Simulation summary

formula & symmetry & functional & splitting between the top valence band and the next same-spin band [eV] \\
\hline
ZnCoO$_3$ & C2/c & r2SCAN+U & 0.30 \\